DFT results

Formula & Symmetry & Functional & Temperature derivative of thermal pressure in the a direction at 300 K [MPa/K] & Thermal pressure coefficient along the b axis at 300 K [MPa/K] & Compressive thermal stress along c per unit temperature rise in a fixed cell at 300 K [MPa/K] \\
\hline
FeSi2 & P4/mmm & r²SCAN & 7.7 & 7.7 & 4.9 \\